PoCl2 in P4/mmm, started as P4/mmm by HSE -> E_form -0.13 eV atom⁻¹
HfMnGa₂ in P4/mmm by r²SCAN -> E_form -0.38 eV atom⁻¹
Ti₂Mo₂GeSi in P4mm by LDA (remark: doubtful: it includes the strain energy of another functional's geometry) -> E_form -0.32 eV atom⁻¹
Hf3Ru3GeSi2 in P-62m by r²SCAN -> E_form -0.89 eV atom⁻¹
LaTlSe2 in R-3m by r²SCAN -> E_form -1.68 eV atom⁻¹
NaSc₆HfTa₂C₆Cl₆ in C2/m by r²SCAN -> E_form -1.56 eV atom⁻¹
Zn₃MoO₆ in P3 by r²SCAN -> E_form -1.79 eV atom⁻¹
Remeika phase Nd₃Co₄Sn₁₃ in Pm3̄n by r²SCAN -> E_form -0.28 eV atom⁻¹
KCo₂Se₂ in I4/mmm by r²SCAN -> E_form -0.60 eV atom⁻¹
Pd₃CuGa₄ in R3 by r²SCAN -> E_form -0.52 eV atom⁻¹
Ca₂ZrTiGe₂O₁₀ in P1̄ by r²SCAN -> E_form -2.92 eV atom⁻¹
Ca₅Au₂Tl₄ in Pbam by r²SCAN -> E_form -0.61 eV atom⁻¹
La2Cu2O5 in C2/m by HSE (remark: doubtful: it includes the strain energy of another functional's geometry) -> E_form -2.21 eV atom⁻¹
Mn₂Pd₅Zn in Pbam by r²SCAN -> E_form -0.50 eV atom⁻¹
SrPd₆Ga₄ in P6̄m2 by r²SCAN -> E_form -0.74 eV atom⁻¹
Ca₂YbBN₃ in P4/mmm by r²SCAN -> E_form -1.31 eV atom⁻¹
TbRhSi₃ in I4mm by r²SCAN -> E_form -0.82 eV atom⁻¹
AgCu₃S₂ in R3̄m by r²SCAN -> E_form -0.04 eV atom⁻¹
Ta3Mo2Bi2 in I4/mmm by r²SCAN -> E_form -0.05 eV atom⁻¹
HfPt₆Sn in P4/mmm by r²SCAN -> E_form -0.78 eV atom⁻¹
Pb₉SnBi₂ in P4/mmm by r²SCAN (remark: doubtful: it includes the strain energy of another functional's geometry) -> E_form 0.04 eV atom⁻¹
V6Fe5Ni in Immm by r²SCAN -> E_form -0.05 eV atom⁻¹
KCuBr₂F in P2₁/m by r2SCAN+U+rVV10 -> E_form -1.47 eV atom⁻¹
As2S1.875Se1.125 in P21/c, random alloy by r2SCAN+rVV10 -> E_form -0.15 eV atom⁻¹